| Compound | Space group | Theory | Result |
|---|---|---|---|
| ordered BaSe$_{1.5}$S$_{0.5}$ | P1 | HSE06 + spin-orbit coupling | thermoelectric power of the undoped crystal along its lowest-resistivity direction at 900 K -863 uV/K; Seebeck coefficient S of the undoped material at 900 K along the axis of second-highest conductivity 296 uV/K; undoped Seebeck coefficient along the third-best conducting direction at 900 K 347 uV/K |
| ordered AgGaTe$_{0.5}$Se$_{1.5}$ | C2 | HSE06 + spin-orbit coupling | thermoelectric power of the undoped crystal along its lowest-resistivity direction at 900 K -519 uV/K; Seebeck coefficient S of the undoped material at 900 K along the axis of second-highest conductivity -529 uV/K; undoped Seebeck coefficient along the third-best conducting direction at 900 K -534 uV/K |
| CaGe$_{2}$ (calcium digermanide) | P$\bar{3}$m1 | HSE06 + spin-orbit coupling | Seebeck tensor component S$_{aa}$ at room temperature without doping -32 uV/K; Seebeck tensor component S$_{aa}$ at 600 K without doping -58 uV/K; Seebeck tensor component S$_{aa}$ at 900 K without doping -77 uV/K |
| Ca$_{2}$MgSbN | P4/mmm | HSE06 + spin-orbit coupling | 300 K thermoelectric power (TEP) without doping 36 uV/K; 600 K thermoelectric power (TEP) without doping 23 uV/K; 900 K thermoelectric power (TEP) without doping 19 uV/K |